DFT results

MACE-MPA-0 (machine-learned potential) predicts that Li replacing Mg in MgRuIrGe [#216] (1 in every 8 substituted) has a ΔE_sub of 0.13 eV.
r²SCAN gives CeNpPSe [R3m] a nearest-neighbour Np–P distance of 2.87 Å, a nearest-neighbour Ce–P distance of 2.92 Å and a nearest-neighbour Np–Se distance of 3.01 Å.
r²SCAN predicts that Hf3Co2 [C2/m] has a plasma frequency ωp of 2.25 eV, a square root of the mean-square Fermi velocity of 2.23 ×10⁵ m/s, a figure of merit ρ0λ of 23.6 ×10⁻¹⁶ Ω m², a lowest plasma frequency ωp of 1.78 eV, a highest plasma frequency ωp in any direction of 2.54 eV and a ρλ product along the best axis of 19.8 ×10⁻¹⁶ Ω m².
HSE06 gives BaLa₂CuO₅ [#140] a maximum absolute site-projected moment within Cu spheres of 0.70 μ_B.
HSE06 predicts that Ru₃Zn [#47] has a minimum optical phonon frequency ω_min at the Γ point (imaginary modes negative) of 118.8 1/cm.
r²SCAN+U predicts that Ba₂MnO₄ [#62] has a hull distance of 89 meV per atom and a density of 5.61 g/cm³.
r²SCAN gives Na₃AuH₄ [#31] a hull distance of 39 meV per atom, a cohesive energy of 2.22 eV/atom, a density of 3.85 g/cm³ and a ΔHf (incl. SOC) of -0.232 eV/atom.
PBEsol predicts that a neutral Si-on-Ni antisite defect in SrNi₂Si₂ [#139] (25-atom simulation cell, with respect to the elemental phases) has an E_form of 0.51 eV.
r²SCAN predicts that Ta3N4 [Pnma] has a V/N of 10.5 Å³ per atom.
PBEsol predicts that MgVN₂(112̄0) [#166] (d_slab = 7.2 Å) has a DOS within ~0.2 eV of EF of 0.359 states/eV per atom, a spin polarization near EF of 10.27 % and a maximum local spin moment of 0.106 μ_B.
r²SCAN predicts that MgZn₂O₃(101̄0) [#169] has a specific surface energy of 1.29 J/m^2.
r²SCAN with HSE06 band edges predicts that Mg replacing Na in NaYRuH₆ [#216] (at the defect's most favorable μ limit) has a formation energy at the VBM for charge state +1 of -2.63 eV and a formation energy at the VBM for charge state 0 of 1.25 eV.
HSE06 gives MgZnSe2 [Pmc21] a calculated energy gap of 3.00 eV.
HSE06+SOC predicts that Ba₃SrCa₂Te₆ [#12] has an intrinsic thermopower at 900 K with a scattering rate proportional to the density of states of -149 μV/K.
r²SCAN+rVV10 predicts that CsCoNpS3 [Cmcm] has a mean atoms-in-molecules (AIM) basin volume for Cs of 35.8 Å³, a mean atoms-in-molecules (AIM) basin volume for Co of 13.4 Å³, a mean atoms-in-molecules (AIM) basin volume for Np of 18.9 Å³ and a mean atoms-in-molecules (AIM) basin volume for S of 29.2 Å³.
r²SCAN+U predicts that CuPdP₂O₇ [#15] has a magnetization of 0.087 T.